crystal, space group, theory, static refractive index n(0), electronic dielectric constant, index of refraction at 589 nm, birefringence Δn at long wavelengths, 589 nm birefringence, absorption threshold for vertical transitions at α = 1 μm⁻¹ [eV]
RuSbTe, P21, r²SCAN shifted to the HSE06 gap, 4.13, 17.1, 5.13, 0.256, 0.354, 1.61